Calculated properties

| Formula | Symmetry | Theory | Remark | Result |
|---|---|---|---|---|
| zinc-blende CdTe | F-43m | r2SCAN+SOC | The undoped crystal's own electrons and holes change the coefficient by 10 μV/K or more up to 10¹⁸ per cm³ at 900 K, and the second set's often at heavier doping and lower temperature too. Those values hang on the gap, and on giving electrons and holes the same relaxation time. r2SCAN usually makes a gap too narrow. HSE06 gives these bands a gap of 1.28 eV | undoped electrical conductivity over relaxation time at 600 K 0.00033 ×10¹⁸ per Ω m s; undoped electrical conductivity over relaxation time at 900 K 0.013 ×10¹⁸ per Ω m s |
| lithium rhodium hydride (Li3RhH4) | Cmcm, orthorhombic | r2SCAN+SOC | The undoped crystal's own electrons and holes change the coefficient by 10 μV/K or more up to 10¹⁹ per cm³ at 600 K and up to 10²⁰ at 900 K, and the second set's often at heavier doping and lower temperature too. Those values, of which some even have their sign reversed, hang on the gap, and on giving electrons and holes the same relaxation time. r2SCAN usually makes a gap too narrow. HSE06 gives these bands a gap of 1.00 eV | undoped electrical conductivity over relaxation time at 300 K 0.00050 ×10¹⁸ per Ω m s; undoped electrical conductivity over relaxation time at 600 K 0.19 ×10¹⁸ per Ω m s; undoped electrical conductivity over relaxation time at 900 K 1.7 ×10¹⁸ per Ω m s |
| strontium bismuth oxide (SrBiO3) | C2/c, monoclinic | HSE06+SOC | - | undoped electrical conductivity over relaxation time at 900 K 0.0052 ×10¹⁸ per Ω m s |
| ReSTe | F-43m, cubic | HSE06+SOC | - | undoped electrical conductivity over relaxation time at 300 K 0.00057 ×10¹⁸ per Ω m s; undoped electrical conductivity over relaxation time at 600 K 0.10 ×10¹⁸ per Ω m s; undoped electrical conductivity over relaxation time at 900 K 0.82 ×10¹⁸ per Ω m s |
| CaB6 | Pm-3m | r2SCAN+SOC | The undoped crystal's own electrons and holes change the coefficient by 10 μV/K or more up to 10²⁰ per cm³ at 300 K, up to 10²⁰ at 600 K and up to 10²⁰ at 900 K, and the second set's often at heavier doping and lower temperature too. Those values hang on the overlap, and on giving electrons and holes the same relaxation time. r2SCAN can close a real gap. HSE06 gives these bands a gap of 0.37 eV | undoped electrical conductivity over relaxation time at 300 K 5.9 ×10¹⁸ per Ω m s; undoped electrical conductivity over relaxation time at 600 K 11 ×10¹⁸ per Ω m s; undoped electrical conductivity over relaxation time at 900 K 17 ×10¹⁸ per Ω m s |
| CsCl-type TlI | Pm-3m | r2SCAN+SOC | The undoped crystal's own electrons and holes change the coefficient by 10 μV/K or more up to 10¹⁸ per cm³ at 900 K, and the second set's often at heavier doping and lower temperature too. Those values hang on the gap, and on giving electrons and holes the same relaxation time. r2SCAN usually makes a gap too narrow. HSE06 gives these bands a gap of 1.26 eV | undoped electrical conductivity over relaxation time at 600 K 0.00040 ×10¹⁸ per Ω m s; undoped electrical conductivity over relaxation time at 900 K 0.022 ×10¹⁸ per Ω m s |
| MoSSe | P-3m1, trigonal | r2SCAN+SOC | The undoped crystal's own electrons and holes change the coefficient by 10 μV/K or more up to 10¹⁹ per cm³ at 900 K, and the second set's often at heavier doping and lower temperature too. Those values hang on the gap, and on giving electrons and holes the same relaxation time. r2SCAN usually makes a gap too narrow. HSE06 gives these bands a gap of 1.26 eV | undoped electrical conductivity over relaxation time at 600 K 0.0026 ×10¹⁸ per Ω m s; undoped electrical conductivity over relaxation time at 900 K 0.068 ×10¹⁸ per Ω m s |
| Si2Se | Cmcm | HSE06+SOC | - | σcc/τ at zero doping and T = 300 K 6.6e-05 ×10¹⁸ per Ω m s; σcc/τ at zero doping and T = 600 K 0.020 ×10¹⁸ per Ω m s; σcc/τ at zero doping and T = 900 K 0.17 ×10¹⁸ per Ω m s |